When the complex formed by a substitutional N impurity at the S site and a substitutional Cl impurity at the S site (N_S–Cl_S) in 2H-MoS2 is calculated with hybrid DFT (HSE06) (remark: shallow levels aren't counted), the upper limit of the stable charge-state range is 0 e and the minimum stable charge is -1 e. When the complex formed by a substitutional Sr impurity at the Hf site and a substitutional Ga impurity at the Hf site (Sr_Hf–Ga_Hf) in HfZrO4 [Pc] (ordered alloy phase) is calculated with hybrid DFT (HSE06) (remark: the host may rearrange around Ga_Hf–Sr_Hf(0); shallow levels aren't counted), the upper limit of the stable charge-state range is 0 e.